crystal, symmetry, method, remark, electronic thermal conductivity by Wiedemann Franz at 300 K [W/(m K)], bulk over shear modulus, longitudinal sound speed [km/s], transverse sound speed [km/s], mean sound speed [km/s], Debye temperature [K], minimum lattice thermal conductivity [W/(m K)]
rhombohedral Ta2Nb3Mo2, "R-3m, no. 166", r²SCAN, "metallic, and in good metals electrons carry most of the heat", 46, 4.26, 4.87, 2.06, 2.33, 268, 0.75